When monoclinic Ca3 Cu2 Ge4 (C2/m) is calculated with r²SCAN, the modulus of rigidity is 40.3 GPa, the modulus of elasticity in tension is 99.8 GPa, the lateral contraction ratio ν is 0.24, the calculated density is 4.67 g/cc, the bulk modulus is 59.9 GPa and the universal anisotropy is 0.49.
We ran r²SCAN on monoclinic Ge4 Hf3 Sc1 (Pm) and found that its modulus of rigidity is 61.3 GPa, its modulus of elasticity in tension is 158 GPa, its lateral contraction ratio ν is 0.29, its calculated density is 9.86 g/cc, its bulk modulus is 125 GPa and its universal anisotropy is 1.4.